* Fe(110) with a Mg(OH)2(0001) overlayer: r2SCAN+rVV10 (remark: this method missed its lab check) optical dielectric constant of the film along the surface normal 2.56
* Ia-3 Y2O3(110) on Fm-3m Pt(110): r2SCAN+rVV10 (remark: this method missed its lab check) optical dielectric constant of the film along the surface normal 3.78
* Ru(10-11) with a SiO2(110) [I-42d] overlayer: r2SCAN+rVV10 (remark: this method missed its lab check) optical dielectric constant of the film along the surface normal 2.20